First-principles data

NaAlSe2O8 (space group C2/m) was studied in rMS-RPBEl, where its mean electron mass equals 0.62 m_e.
Y2O2IBr (space group P4mm) was studied in r²SCAN+rVV10, where its mean electron mass equals 1.90 m_e.
Ba$_{2}$CeThN$_{4}$ (barium cerium thorium nitride) (space group P2/m) was studied in DFT (r2SCAN), where its mean electron mass equals 0.49 m_e.
Within DFT (r2SCAN), CaO$_{2}$ (calcium oxide) (space group C2/c) is found to have a mean electron mass of 1.60 m_e.
Within r²SCAN+rVV10, Ca$_{3}$MgSe$_{4}$ (calcium magnesium selenide) (space group P4/mmm) is found to have a mean electron mass of 0.43 m_e.
Cs4RbKSb2 (space group P-62m) was studied in DFT (PBEsol) (remark: doubtful: the gap is so narrow that the bands may be inverted), where its mean electron mass equals 0.15 m_e.
Within r²SCAN+rVV10, C5H16CdCl2O9P2 (space group P-1) is found to have a mean electron mass of 8.30 m_e.
Ca(NH$_{2}$SO$_{3}$)$_{2}$·4H$_{2}$O (space group C2/c) was studied in r²SCAN+rVV10, where its mean electron mass equals 0.55 m_e.
Ag$_{3}$Br$_{2}$Cl (space group P3m1) was studied in r²SCAN+rVV10, where its mean electron mass equals 0.27 m_e.
Ag2Al2S3Te (space group C2) was studied in hybrid DFT (HSE06), where its mean electron mass equals 0.22 m_e.
K3NpS4 (space group P2/c) was studied in r²SCAN+rVV10, where its mean electron mass equals 5.00 m_e.
Within r²SCAN+rVV10, MnOs$_{2}$O$_{8}$ (manganese osmium oxide) (space group P$\bar{1}$) is found to have a mean electron mass of 1.30 m_e.
KLi2Sb3S6 (space group C2/m) was studied in DFT (r2SCAN), where its mean electron mass equals 0.41 m_e.
Within DFT (r2SCAN), Pb$_{2}$Sn$_{2}$HgS$_{5}$ (lead tin mercury sulfide) (space group Cm) is found to have a mean electron mass of 0.31 m_e.
Within DFT (r2SCAN), Bi$_{3}$O$_{7}$Sb (space group P$\bar{1}$) is found to have a mean electron mass of 0.86 m_e.
C$_{5}$H$_{10}$F$_{2}$N$_{2}$ (space group C2/c) was studied in r²SCAN+rVV10, where its mean electron mass equals 2.10 m_e.
Within DFT (PBEsol), In2HfZrF10 (space group Cm) (on the lattice of In2ZrTiF10) (remark: doubtful) is found to have a mean electron mass of 3.27 m_e.
Within r²SCAN+rVV10, NaInPaCl$_{6}$ (sodium indium protactinium chloride) (space group P$\bar{3}$1c) is found to have a mean electron mass of 36.00 m_e.
Within r²SCAN+rVV10, C$_{10}$H$_{14}$Cl$_{2}$MnN$_{2}$O$_{2}$ (space group P$\bar{1}$) is found to have a mean electron mass of 8.60 m_e.
Within DFT (r2SCAN), AgRuO4 (space group P-1) is found to have a mean electron mass of 3.10 m_e.
CsLiNpSe$_{3}$ (cesium lithium neptunium selenide) (space group Cmcm) was studied in r²SCAN+rVV10, where its mean electron mass equals 4.10 m_e.
Ba$_{2}$TlVO$_{6}$ (barium thallium vanadium oxide) (space group Fm$\bar{3}$m) was studied in DFT (PBEsol), where its mean electron mass equals 0.33 m_e.
MgPb$_{2}$ZnS$_{4}$ (magnesium lead zinc sulfide) (space group I$\bar{4}$) (under an applied pressure of 4 GPa) was studied in DFT (PBEsol), where its mean electron mass equals 0.39 m_e.
Within r²SCAN+rVV10, Ba$_{7}$Bi$_{4}$O (barium bismuth oxide) (space group C2/m) is found to have a mean electron mass of 1.20 m_e.